Within r2SCAN meta-GGA, Nb3WMo4 (space group P4/mmm) is found to have a unit cell volume of 131.6 Å³, a number of atoms in the cell of 8 and a volume per atom of 16.45 Å³.
NbUFrO₆ (space group No. 76) was studied in r2SCAN meta-GGA, where its volume of the conventional unit cell (36 atoms) equals 642.6 Å³.
Within GGA-PBEsol, Zr3Ti2Al3 (space group C2) is found to have a unit-cell volume of 292.1 Å³ and a number of atoms in the cell of 16.
Within GGA-PBEsol, Sn₂Fe₂Y (space group No. 139) is found to have a volume of the conventional unit cell (10 atoms) of 195.4 Å³.